r²SCAN+rVV10 run on MnB2GeO6 (space group No. 148), neutral O monovacancy, 40-atom supercell, elemental reference states finished: defect formation enthalpy ΔHf = 5.88 eV
r²SCAN+rVV10 run on C7H8O2S (space group No. 14), neutral H monovacancy, Wyckoff 4e, x = 0.14, y = 0.16, z = 0.13, hydrogen-rich growth conditions finished: defect formation enthalpy ΔHf = 2.27 eV
PET-OMAD-S (machine-learned potential) run on Mg4Zn3 (space group P6/mmm), neutral Zn vacancy, 42-atom cell, Zn-rich finished: defect formation enthalpy ΔHf = 0.79 eV
LDA run on GaAl6N3P4 (space group No. 160), neutral Al monovacancy (site 5 of 6), 42-atom supercell, elemental reference states (remark: doubtful: it includes the strain energy of another functional's geometry) finished: defect formation enthalpy ΔHf = 2.99 eV
r²SCAN run on Pd7Se2 (space group P21/c), neutral Se vacancy, Se-rich finished: defect formation enthalpy ΔHf = 1.89 eV
MS1 run on InGa6Sb7 (space group No. 160), neutral In-on-Sb antisite defect (site 3 of 7), 42-atom supercell, elemental reference states (remark: doubtful: it includes the strain energy of another functional's geometry) finished: defect formation enthalpy ΔHf = 1.20 eV
r²SCAN run on La2ScMgO (space group No. 123), neutral O monovacancy, O-rich finished: defect formation enthalpy ΔHf = 7.15 eV
r²SCAN run on sulvanite-type Cu3TaTe4, neutral Cu monovacancy, Cu-rich finished: defect formation enthalpy ΔHf = 0.95 eV
HSE06 run on SrMg2In9 (space group No. 123), neutral In monovacancy (site 1 of 4), 24-atom supercell, elemental reference states (remark: doubtful: it includes the strain energy of another functional's geometry) finished: defect formation enthalpy ΔHf = 0.26 eV
GGA-PBEsol run on VNbO4 (space group Pmma), neutral V interstitial, 24-atom cell, from the pure elements finished: defect formation enthalpy ΔHf = 3.67 eV
optB86b-vdW run on SnGe10Si (space group No. 8), neutral Ge monovacancy (site 4 of 10), 36-atom supercell, elemental reference states (remark: doubtful: it includes the strain energy of another functional's geometry) finished: defect formation enthalpy ΔHf = 1.76 eV
r²SCAN run on YPS (space group No. 62), neutral S monovacancy, 4c site (0.49, 0.25, 0.69), under S-rich conditions finished: defect formation enthalpy ΔHf = 3.66 eV
r²SCAN run on Rb6Si10O23 (space group No. 38), neutral Si monovacancy, Wyckoff position 8f (0.19, 0.2, 0.97), in the Si-rich limit finished: defect formation enthalpy ΔHf = 12.56 eV
GGA-PBEsol run on CaPt4P2 (space group No. 136), neutral Ca-on-Pt antisite defect, 28-atom supercell, elemental reference states finished: defect formation enthalpy ΔHf = -0.37 eV
HSE06 run on SnGe2SiO8 (space group No. 10), neutral Ge monovacancy, 48-atom supercell, elemental reference states (remark: doubtful: it includes the strain energy of another functional's geometry) finished: defect formation enthalpy ΔHf = 12.90 eV
MACE-MPA-0+D3(BJ) (machine-learned potential) run on Ba2YB2O6Cl (space group No. 11), neutral B monovacancy (site 1 of 2), 48-atom supercell, elemental reference states finished: defect formation enthalpy ΔHf = 8.32 eV